Calculated properties

At the r²SCAN level, tetragonal SrLa₂ZnO₅ (I4/mcm) shows a ΔHf of -3.04 eV atom⁻¹.
At the GGA-PBEsol level, Ti3ZnO (Pm-3m) shows a ΔHf of -1.22 eV atom⁻¹.
According to r2SCAN+rVV10, orthorhombic ordered ZrSe₀.₅S₁.₅ (Pmn2₁) has a ΔHf of -1.73 eV atom⁻¹.
At the r²SCAN level, K3Na2TiF9 (P-3m1) shows a ΔHf of -3.26 eV atom⁻¹.
At the SOGGA11 level, monoclinic TaNb₂Si₃Ge₃ (C2) shows a ΔHf of -0.40 eV atom⁻¹.
At the GGA-PBEsol level, YCu4In (F-43m) shows a ΔHf of -0.30 eV atom⁻¹.
At the r²SCAN level, ScMnP (P-62m) shows a ΔHf of -1.10 eV atom⁻¹.
At the r²SCAN level, orthorhombic TaSn₂ (Fddd) shows a ΔHf of 0.01 eV atom⁻¹.
At the r²SCAN level, trigonal Pb₃ZnTaNbO₉ (P3m1) shows a ΔHf of -2.19 eV atom⁻¹.
According to r²SCAN, Y5Ga2Bi (I4/mcm) has a ΔHf of -0.71 eV atom⁻¹.
According to r²SCAN, Zr2CoPt3Si4 (P-4m2) has a ΔHf of -0.95 eV atom⁻¹.
At the r2SCAN+rVV10 level, trigonal SrLu₂Hf₄S₁₂ (P3̄1m) shows a ΔHf of -2.01 eV atom⁻¹.